DFT results

Q: What does PBEsol give for NaCl-type rubidium hydride?
A: The cell volume V is 208.1 Å³ and the number of formula units Z is 4.

Task: estimate the PBEsol+D3(BJ) result for CsRbS2 (Imm2, no. 44).
Answer: cell volume V 286.9 Å³, number of formula units Z 2 and volume per atom 35.86 Å³

Task: estimate the revTPSS result for KOs2O6 (Fd-3m).
Answer: cell volume V (Z = 8) 1048 Å³

Task: estimate the GFN1-xTB (tight binding) result for Ga6ScAlO12 (R-3).
Answer: cell volume V (hexagonal axes) 633.4 Å³, number of formula units Z 3 and volume per atom 10.56 Å³

Task: estimate the r2SCAN result for YSc2Zr2N5 (C2/m, no. 12).
Answer: cell volume V (Z = 2) 245.4 Å³

Task: estimate the r2SCAN result for B2 ZrRu (Pm-3m, no. 221).
Answer: cell volume V (Z = 1) 34.63 Å³

Task: estimate the HSE06+D3 result for InGeTe3 (R-3, no. 148).
Answer: cell volume V (hexagonal axes, 30 atoms) 959.9 Å³

Q: What does PBEsol give for NbAu2 (P6/mmm)?
A: The cell volume V is 50.46 Å³ and the number of formula units Z is 1.

Q: What does r2SCAN give for BaPbHf2O6 (Fm-3m, no. 225)?
A: The cell volume V is 573.2 Å³ and the number of atoms in the cell is 40.

Q: What does PBEsol give for titanium monoselenide (TiSe) (P-6m2, no. 187)?
A: The cell volume V (2 atoms) is 32.99 Å³ and the volume per atom is 16.49 Å³.

Task: estimate the PET-OMat-S (machine-learned potential) result for Ag3BiSe4 (I-42m).
Answer: cell volume V (Z = 2) 466.4 Å³

Task: estimate the EAM (force field) result for Ti5Cu3Pt2 (P3m1, no. 156).
Answer: cell volume V 152.7 Å³ and number of formula units Z 1

Q: What does r²SCANh give for Ga2VO4 (Imma, no. 74)?
A: The cell volume V is 289.0 Å³ and the number of formula units Z is 4.

Task: estimate the HSE06 result for ordered InP0.25As0.25Sb0.5 (Amm2, no. 38).
Answer: cell volume V 492.3 Å³ and number of atoms in the cell 16

Q: What does r2SCAN give for rock salt tin telluride?
A: The cell volume V (8 atoms) is 258.7 Å³ and the volume per atom is 32.34 Å³.

Q: What does r2SCAN give for Al2B3N5 (Imm2, no. 44)?
A: The cell volume V (20 atoms) is 151.5 Å³.

Task: estimate the PET-OMAD-S (machine-learned potential) result for W2TiVSe8 (Cmm2, no. 35).
Answer: cell volume V 501.2 Å³ and number of formula units Z 2

Q: What does r²SCAN+U give for MnFe3In4O12 (P63/mmc, no. 194)?
A: The cell volume V (Z = 2) is 471.2 Å³.

Q: What does PET-OMAD-S+D3(BJ) (machine-learned potential) give for Al4SiC4 (P63mc)?
A: The cell volume V (Z = 2) is 197.9 Å³ and the volume per atom is 10.99 Å³.

Q: What does PBEsol give for Sb2SO6 (Ccce)?
A: The cell volume V is 447.1 Å³ and the number of atoms in the cell is 36.

Q: What does r2SCAN give for Ti6Ge (P63/m)?
A: The cell volume V (Z = 2) is 231.8 Å³.

Q: What does r²SCAN+SOC give for Ti2NbIr (P42/mmc, no. 131)?
A: The cell volume V (Z = 2) is 128.7 Å³.

Task: estimate the r2SCAN result for Ba3GeTc2O9 (P4/mmm, no. 123).
Answer: cell volume V (30 atoms) 383.1 Å³ and volume per atom 12.77 Å³

Task: estimate the LDA result for RhPtAl2 (P4/mmm, no. 123).
Answer: cell volume V 54.05 Å³ and number of atoms in the cell 4